Computed values

When amorphous Ge35Sn15Te35Se15 is calculated with r²SCAN+rVV10 (remark: a learned potential made the glass; its conductivities tend to be high), the Cahill-Pohl minimum thermal conductivity at room temperature is 0.32 W/mK, the high-temperature minimum thermal conductivity (Cahill model) is 0.32 W/mK, the longitudinal wave velocity is 2.65 km s⁻¹ and the shear wave velocity is 1.47 km s⁻¹.
When LaPtGe₂ (#63) is calculated with r2SCAN, the relative increase in electrical resistivity with temperature at room temperature is 0.35 % per K, the resistivity ρ at T = 77 K is 5.8 μΩ cm, the lowest 8 nm nanowire resistivity among the three axes at room temperature is 36 μΩ cm, the current-weighted carrier mean free path ℓ (300 K) is 6.4 nm, the Drude momentum relaxation time at room temperature is 8.7 fs and the κ_e (Wiedemann–Franz, 300 K) is 25 W/mK.